Crystal  Symmetry  Method  Result
Zn2SnSiSbAs3  P1, no. 1  SevenNet-l3i5 (machine-learned potential)  volume of the unit cell 206.5 Å³; number of formula units Z 1
Y3Ge4  Cmcm, no. 63  r2SCAN meta-GGA  volume of the unit cell (Z = 4) 620.5 Å³; volume per atom 22.16 Å³
MgTiO3  Pm-3m, no. 221  GGA-PBEsol  volume of the unit cell (Z = 1) 54.96 Å³
U2PdGa3  P6/mmm  r2SCAN meta-GGA  volume of the unit cell (12 atoms) 248.6 Å³; volume per atom 20.72 Å³
LiScSe2  R-3m, no. 166  PET-OMAD-S (machine-learned potential)  volume of the unit cell (hexagonal axes, Z = 3) 238.3 Å³; volume per atom 19.86 Å³
HgGa2Se4  P-42m, no. 111  r2SCAN meta-GGA  volume of the unit cell 183.1 Å³; number of atoms in the cell 7
Sr2SeTe  P4/mmm  GGA-PBEsol  volume of the unit cell 132.2 Å³; number of formula units Z 1
Zr2TiAu  P4/mmm, no. 123  HISS  volume of the unit cell 80.30 Å³; number of atoms in the cell 4
orthorhombic NiSi  Pnma, no. 62  SevenNet-l3i5 (machine-learned potential)  volume of the unit cell (Z = 4) 97.53 Å³; volume per atom 12.19 Å³
Zr4AuInN2  P-6m2, no. 187  r2SCAN meta-GGA  volume of the unit cell 136.0 Å³; number of atoms in the cell 8
Na5H7Se4O18  P-1, no. 2  r2SCAN meta-GGA  volume of the unit cell (34 atoms) 399.5 Å³; volume per atom 11.75 Å³
Sc2Mn3Si  P6_3/mmc, no. 194  r2SCAN meta-GGA  volume of the unit cell (Z = 2) 193.4 Å³
orthorhombic PdSe2  -  GGA-PBE  volume of the unit cell (12 atoms) 298.4 Å³; volume per atom 24.87 Å³
RuGa2Al  P4_2/mnm, no. 136  r2SCAN meta-GGA  volume of the unit cell (16 atoms) 278.9 Å³
YFe3  R-3m, no. 166  r2SCAN meta-GGA  volume of the unit cell (hexagonal axes) 567.7 Å³; number of formula units Z 9
In2Al2SbAs3  Cm, no. 8  HSE06 hybrid DFT  volume of the unit cell 432.5 Å³; number of formula units Z 2